| Compound | Space group | Method | Excess of the least direct gap over the band gap by DD-r2SCANH [eV] |
|---|---|---|---|
| Al1 In1 Se3 | Cm | DD-r2SCANH with spin-orbit coupling | 0.09 |
| Na2 S3 Zr1 | C2/m | DD-r2SCANH with spin-orbit coupling | 0.17 |
| O3-NaRhO₂ | R-3m | DD-r2SCANH with spin-orbit coupling | 0.13 |
| tetragonal zirconium dioxide | - | DD-r2SCANH with spin-orbit coupling | 0.08 |
| S9 Sb8 Se3 | P-1 | DD-r2SCANH with spin-orbit coupling | 0.13 |
| BiAl(BO3)2 | C2 | DD-r2SCANH with spin-orbit coupling | 0.23 |
| Al2 Ge1 Mg1 N4 | Pmn2₁ | DD-r2SCANH with spin-orbit coupling | 0.00 |
| molybdenum tetrasulfide (MoS₄) | P1 | DD-r2SCANH with spin-orbit coupling | 0.03 |